First-principles data

trigonal HfZrTaS₆ (P3m1), at 1 GPa
functional: r²SCAN+D3(BJ)
volume per atom: 21 Å^3/atom

rhombohedral ordered SrZr₀.₂Ti₀.₈O₃ (R3̄m)
functional: r2SCAN meta-GGA
remark: has imaginary modes; without LO-TO splitting
highest-frequency Γ mode without LO–TO splitting: 870 1/cm

LaPt2Ga2 (P4/nmm)
functional: r2SCAN meta-GGA
calculated band-gap energy (incl. SOC): 0.00 eV

tetragonal YCr₄C₄ (I4/m)
functional: r2SCAN meta-GGA
magnetization: 0.43 T
spin polarisation at the Fermi level: 40 %

Mg3RhAg2 (P4/mmm)
functional: r2SCAN meta-GGA
G-modulus: 41.6 GPa
Young's modulus of elasticity: 107 GPa
Poisson's coefficient ν: 0.29
crystallographic density Dx: 6.41 g/cm^3
B: 82.4 GPa
universal anisotropy index A^U: 1.1

tetragonal ordered Na₀.₂Li₀.₈Mg₀.₈Zn₁.₂AlTe₄ (I4̄)
functional: r2SCAN meta-GGA
E_form: -0.8 eV atom⁻¹

tetragonal YCu₂ScO₂Se₂ (P4mm)
functional: r²SCAN shifted to the HSE06 gap
ordinary refractive index at 589 nm: 3.04
refractive index at 589 nm for light polarized along c: 2.88

tetragonal Sr₃Sn₂O₇ (I4/mmm), hole-type charge carriers
functional: HSE06 + spin-orbit coupling
Seebeck coefficient (1e+18 cm⁻³ doping, 300 K): 618 μV K⁻¹
Seebeck coefficient (1e+19 cm⁻³ doping, 300 K): 420 μV K⁻¹
Seebeck coefficient (1e+20 cm⁻³ doping, 300 K): 227 μV K⁻¹
Seebeck coefficient (1e+21 cm⁻³ doping, 300 K): 81 μV K⁻¹

hexagonal WSTe (P6̄m2)
functional: HSE06+D3(BJ)
remark: without LO-TO splitting
highest-frequency Γ mode without LO–TO splitting: 436 1/cm

monoclinic BaMg₉Au₃ (C2/m)
functional: r2SCAN meta-GGA
E_form: -0.3 eV atom⁻¹

monoclinic TlPO₃ (thallium(I) metaphosphate) (P2₁/c), (001)-oriented surface, 12.1 Å film
functional: r²SCAN+rVV10
surface ionisation energy: 6.9 eV

single-layer SnO supported on As(011̄2)
functional: r²SCAN+rVV10
unrelaxed separation energy per unit area: 0.291 J/m^2
interfacial spacing: 3.46 Å
work function Φ of the contact: 4.45 eV
vacuum level shift on adding the 2D layer: -0.211 eV

Sr2AgF6 (Cmce)
functional: r2SCAN meta-GGA
energy above hull (E_hull): 3 meV atom⁻¹
E_coh: 4.58 eV atom⁻¹
crystallographic density Dx: 4.67 g/cm^3

orthorhombic NiNb₂O₆ (nickel(II) niobate) (Pbcn), at 600 K
functional: r²SCAN+U
lattice thermal conductivity along the a axis: 3.1 W m⁻¹ K⁻¹
lattice thermal conductivity κl in the b direction: 3.1 W m⁻¹ K⁻¹
lattice part of the thermal conductivity along c: 4.5 W m⁻¹ K⁻¹

rhombohedral Ni₃B₇O₁₃I (R3c)
functional: r²SCAN+U
net magnetization: 0.0 Bohr magnetons per atom

trigonal Ag₄MnSO₃ (P3̄m1)
functional: r²SCAN+rVV10
volume per atom: 17 Å^3/atom